Zr8VSn2 in Immm was studied in r2SCAN, where its unit-cell volume equals 487.3 Å³, its number of formula units Z equals 2 and its volume per atom equals 22.15 Å³. Within HSE06, LaScS2 in R-3m is found to have a unit-cell volume (hexagonal axes, Z = 3) of 252.0 Å³ and a volume per atom of 21.00 Å³. Within r2SCAN, thenardite (sodium sulfate) is found to have a unit-cell volume (Z = 8) of 699.1 Å³. InBr3 in C2/m was studied in HSE06+D3, where its unit-cell volume equals 523.5 Å³ and its number of atoms in the cell equals 16. Within r2SCAN, V2Mn3CoSn2 in R3m is found to have a unit-cell volume (hexagonal axes) of 316.1 Å³ and a number of formula units Z of 3. GeSiS3O in P1 was studied in PBE, where its unit-cell volume (Z = 1) equals 133.0 Å³ and its volume per atom equals 22.16 Å³. Within r2SCAN+rVV10+SOC, Sc3HfTa2P6 in C2/m is found to have a unit-cell volume (24 atoms) of 415.9 Å³ and a volume per atom of 17.33 Å³. Within optB86b-vdW, TaAgPtZn in I-4m2 is found to have a unit-cell volume (Z = 2) of 127.7 Å³ and a volume per atom of 15.97 Å³. In2HfS3 in P2_1/m was studied in HSE06, where its unit-cell volume (Z = 2) equals 313.4 Å³. TaW2Ni in P4/nmm was studied in PBE, where its unit-cell volume equals 122.5 Å³, its number of formula units Z equals 2 and its volume per atom equals 15.31 Å³. Ga4Bi2AsSb in P3m1 was studied in PBEsol, where its unit-cell volume equals 228.4 Å³, its number of formula units Z equals 1 and its volume per atom equals 28.55 Å³. Within EAM (force field), Ti5Co7 in P-3m1 is found to have a unit-cell volume of 164.3 Å³ and a number of formula units Z of 1. Within r2SCAN+rVV10, AgSbCl4 in C2/c is found to have a unit-cell volume (Z = 4) of 626.6 Å³. Sn4S2SeTe in P4mm was studied in PBEsol, where its unit-cell volume equals 211.9 Å³ and its number of formula units Z equals 1. Within PBEsol, η-AuSn4 in Ccce is found to have a unit-cell volume (20 atoms) of 498.0 Å³. CdHgS2 in I-42d was studied in optB88-vdW, where its unit-cell volume (16 atoms) equals 424.3 Å³. LiOsSn2O6 in Fm-3m was studied in PBE, where its unit-cell volume equals 491.8 Å³ and its number of formula units Z equals 4. BaZr4Tc3Bi in P4/nmm was studied in r2SCAN, where its unit-cell volume (18 atoms) equals 424.4 Å³. Within revPBE, C15 HfV2 in Fd-3m is found to have a unit-cell volume (Z = 8) of 399.6 Å³. Cu3Bi2PS6 in P-3m1 was studied in PBE, where its unit-cell volume equals 222.2 Å³ and its number of formula units Z equals 1. Within PBEsol, NiAg2Cu3Sn6 in P3m1 is found to have a unit-cell volume of 231.0 Å³ and a number of atoms in the cell of 12. Within rev-vdW-DF2, A15 V3Si in Pm-3n is found to have a unit-cell volume (8 atoms) of 103.0 Å³. YIn2AlN4 in Pmm2 was studied in HSE06, where its unit-cell volume (Z = 1) equals 116.4 Å³ and its volume per atom equals 14.55 Å³. RbZnP in P6_3/mmc was studied in LDA, where its unit-cell volume (6 atoms) equals 146.2 Å³ and its volume per atom equals 24.36 Å³.